DFT results

Sn17Ge2 (P1, triclinic) was studied in r2SCAN, where its total magnetic moment equals 0.00 μB per formula unit.